* CoNiPt2 in Cmmm: DFT-r2SCAN magnitude of the spin contribution to the cobalt magnetic moment in the presence of SOC 2.20 μ_B, magnitude of the spin contribution to the nickel magnetic moment in the presence of SOC 0.99 μ_B, magnitude of the spin contribution to the platinum magnetic moment in the presence of SOC 0.40 μ_B, net spin moment with SOC 3.80 μB per formula unit
* tetragonal Br7Cs3Ir in P4/mbm: r²SCAN+rVV10 formation enthalpy -1.3 eV/atom